- ErCo(CN)6·4H2O [No. 63]: r2SCAN+rVV10 elastic stiffness constant C11 71.3 GPa, elastic stiffness constant C12 29.5 GPa, elastic stiffness constant C13 42.8 GPa, elastic stiffness constant C22 54.9 GPa, elastic stiffness constant C23 37.3 GPa, elastic stiffness constant C33 70.0 GPa
- K3V(O2)4 (potassium tetraperoxovanadate) [No. 121]: r²SCAN elastic stiffness constant C11 90.0 GPa, elastic stiffness constant C12 27.1 GPa, elastic stiffness constant C13 18.9 GPa, elastic stiffness constant C33 59.4 GPa, elastic stiffness constant C44 15.0 GPa, elastic stiffness constant C66 16.1 GPa
- Hf3NbC4 [No. 166]: r²SCAN elastic stiffness constant C11 533 GPa, elastic stiffness constant C12 123 GPa, elastic stiffness constant C13 132 GPa, elastic stiffness constant C33 524 GPa, elastic stiffness constant C44 213 GPa, elastic stiffness constant C14 -13.3 GPa
- CaLaNi2In4 [No. 38]: r²SCAN elastic stiffness constant C11 111 GPa, elastic stiffness constant C12 65.4 GPa, elastic stiffness constant C13 48.0 GPa, elastic stiffness constant C22 121 GPa, elastic stiffness constant C23 53.7 GPa, elastic stiffness constant C33 72.3 GPa
- NiRuPt2 [No. 47]: r²SCAN elastic stiffness constant C11 446 GPa, elastic stiffness constant C12 180 GPa, elastic stiffness constant C13 124 GPa, elastic stiffness constant C22 341 GPa, elastic stiffness constant C23 163 GPa, elastic stiffness constant C33 444 GPa
- CaVF5 [No. 14]: r2SCAN+U elastic stiffness constant C44 34.3 GPa, elastic stiffness constant C55 24.5 GPa, elastic stiffness constant C66 67.7 GPa, elastic stiffness constant C15 6.1 GPa, elastic stiffness constant C25 9.4 GPa, elastic stiffness constant C35 -16.7 GPa
- Ru3IrGa4 [No. 47]: r²SCAN elastic stiffness constant C44 88.3 GPa, elastic stiffness constant C55 115 GPa, elastic stiffness constant C66 116 GPa
- BeTe [P42/mnm]: r²SCAN elastic stiffness constant C11 74.2 GPa, elastic stiffness constant C12 47.7 GPa, elastic stiffness constant C13 30.4 GPa, elastic stiffness constant C33 121 GPa, elastic stiffness constant C44 35.0 GPa, elastic stiffness constant C66 20.1 GPa
- double perovskite LiLa2TaO6: r²SCAN elastic stiffness constant C46 4.5 GPa
- ScMoO2 [No. 15]: r2SCAN+U elastic stiffness constant C11 376 GPa, elastic stiffness constant C12 83.1 GPa, elastic stiffness constant C13 88.5 GPa, elastic stiffness constant C22 222 GPa, elastic stiffness constant C23 72.2 GPa, elastic stiffness constant C33 226 GPa
- Zr2Au6Al [No. 12]: r²SCAN elastic stiffness constant C46 4.5 GPa
- C11H7Cl2NS [No. 4]: r2SCAN+rVV10 elastic stiffness constant C44 8.6 GPa, elastic stiffness constant C55 9.1 GPa, elastic stiffness constant C66 3.0 GPa, elastic stiffness constant C15 -4.0 GPa, elastic stiffness constant C25 1.4 GPa, elastic stiffness constant C35 -2.3 GPa
- Co3Cr4(PO4)6 [No. 2]: r2SCAN+U elastic stiffness constant C44 86.6 GPa, elastic stiffness constant C55 62.1 GPa, elastic stiffness constant C66 62.3 GPa, elastic stiffness constant C14 -14.7 GPa, elastic stiffness constant C15 -13.3 GPa, elastic stiffness constant C16 -1.1 GPa
- Sc4NSe2S [No. 10]: r²SCAN elastic stiffness constant C11 201 GPa, elastic stiffness constant C12 52.6 GPa, elastic stiffness constant C13 65.4 GPa, elastic stiffness constant C22 212 GPa, elastic stiffness constant C23 65.6 GPa, elastic stiffness constant C33 203 GPa
- TmCrO4 [I4122]: r2SCAN+U elastic stiffness constant C11 249 GPa, elastic stiffness constant C12 74.1 GPa, elastic stiffness constant C13 97.5 GPa, elastic stiffness constant C33 337 GPa, elastic stiffness constant C44 55.5 GPa, elastic stiffness constant C66 21.4 GPa
- Ho2Si4CN6 [No. 14]: r²SCAN elastic stiffness constant C11 383 GPa, elastic stiffness constant C12 96.0 GPa, elastic stiffness constant C13 127 GPa, elastic stiffness constant C22 245 GPa, elastic stiffness constant C23 114 GPa, elastic stiffness constant C33 390 GPa
- Ba2SeS6 [No. 2]: r2SCAN+rVV10 elastic stiffness constant C11 55.1 GPa, elastic stiffness constant C12 12.9 GPa, elastic stiffness constant C13 21.5 GPa, elastic stiffness constant C22 44.6 GPa, elastic stiffness constant C23 27.2 GPa, elastic stiffness constant C33 43.0 GPa
- CuNiS2 [No. 36]: r²SCAN elastic stiffness constant C44 43.9 GPa, elastic stiffness constant C55 17.8 GPa, elastic stiffness constant C66 4.7 GPa
- Nb2Fe [No. 140]: r²SCAN elastic stiffness constant C11 249 GPa, elastic stiffness constant C12 136 GPa, elastic stiffness constant C13 139 GPa, elastic stiffness constant C33 281 GPa, elastic stiffness constant C44 47.5 GPa, elastic stiffness constant C66 55.1 GPa
- Ca14Zn4Al12O35 [No. 196]: r²SCAN elastic stiffness constant C11 186 GPa, elastic stiffness constant C12 86.7 GPa, elastic stiffness constant C44 56.6 GPa
- Cs6InAs3 [No. 11]: r2SCAN+rVV10 elastic stiffness constant C11 30.4 GPa, elastic stiffness constant C12 10.0 GPa, elastic stiffness constant C13 9.8 GPa, elastic stiffness constant C22 33.1 GPa, elastic stiffness constant C23 11.8 GPa, elastic stiffness constant C33 31.2 GPa
- Ti2PdSn [No. 123]: r²SCAN elastic stiffness constant C11 168 GPa, elastic stiffness constant C12 121 GPa, elastic stiffness constant C13 109 GPa, elastic stiffness constant C33 206 GPa, elastic stiffness constant C44 77.1 GPa, elastic stiffness constant C66 92.2 GPa
- C5A3 (pentacalcium trialuminate): r²SCAN elastic stiffness constant C11 204 GPa, elastic stiffness constant C12 74.6 GPa, elastic stiffness constant C13 68.2 GPa, elastic stiffness constant C22 209 GPa, elastic stiffness constant C23 58.9 GPa, elastic stiffness constant C33 198 GPa
- alpha-germanium: r²SCAN elastic stiffness constant C11 126 GPa, elastic stiffness constant C12 44.1 GPa, elastic stiffness constant C44 67.3 GPa; vs experimental value: C11 124 GPa (diamond, 298 K, ultrasound), C12 48.26 GPa (diamond, single crystal, 298 K, adiabatic), C44 67.1 GPa (single crystal, 298 K)
- ordered Ba0.5Ca0.5O2 [No. 2]: r²SCAN elastic stiffness constant C24 0.8 GPa, elastic stiffness constant C25 -5.8 GPa, elastic stiffness constant C26 6.5 GPa, elastic stiffness constant C34 -2.6 GPa, elastic stiffness constant C35 6.4 GPa, elastic stiffness constant C36 16.4 GPa
- C15H9N3O2 [No. 2]: r2SCAN+rVV10 elastic stiffness constant C11 17.9 GPa, elastic stiffness constant C12 6.6 GPa, elastic stiffness constant C13 9.9 GPa, elastic stiffness constant C22 37.8 GPa, elastic stiffness constant C23 10.5 GPa, elastic stiffness constant C33 25.1 GPa
- YMnNi4 [F-43m]: r²SCAN elastic stiffness constant C11 214 GPa, elastic stiffness constant C12 113 GPa, elastic stiffness constant C44 66.3 GPa
- ordered Sr0.5Ca0.5CuF4 [No. 82]: r²SCAN elastic stiffness constant C16 12.3 GPa
- GaPO2S2 [C2]: r²SCAN elastic stiffness constant C46 -0.6 GPa
- BaLuCuFeO5 [No. 99]: r2SCAN+U elastic stiffness constant C11 281 GPa, elastic stiffness constant C12 167 GPa, elastic stiffness constant C13 71.5 GPa, elastic stiffness constant C33 103 GPa, elastic stiffness constant C44 50.5 GPa, elastic stiffness constant C66 130 GPa
- Sr5V2N6 [No. 15]: r²SCAN elastic stiffness constant C46 -8.0 GPa
- Ba3SnO [Imma]: r2SCAN+rVV10 elastic stiffness constant C44 28.5 GPa, elastic stiffness constant C55 24.4 GPa, elastic stiffness constant C66 26.9 GPa